formula & symmetry & method & result \\
\hline
MoSi2-type Ti2Pd & I4/mmm & DFT-PBEsol & softest optical mode frequency at q = 0 (negative if unstable) 158.1 cm⁻¹; mean coefficient of linear thermal expansion at T = 300 K 9.558 ppm/°C; Grüneisen coefficient at a temperature of 300 K 1.762; constant-pressure heat capacity at 300 K 71.88 J/(mol K); entropy (298.15 K) 94.86 J/(mol K) \\
SnAs & P6_3/mmc & DFT-PBEsol & softest optical mode frequency at q = 0 (negative if unstable) 65.23 cm⁻¹; mean coefficient of linear thermal expansion at T = 300 K 15.55 ppm/°C; CTE perpendicular to c at 300 K 14.54 ppm/°C; αc at 300 K 17.57 ppm/°C; Grüneisen coefficient at a temperature of 300 K 1.871; constant-pressure heat capacity at 300 K 50.30 J/(mol K) \\